Crystal; Space group; Theory; Result
thallium bismuth oxide (TlBiO₃); Pna2₁, orthorhombic; HSE06; computed band gap 2.55 eV
Pb₃ZnSTe₃; Amm2, orthorhombic; r2SCAN; formation energy -0.49 eV per atom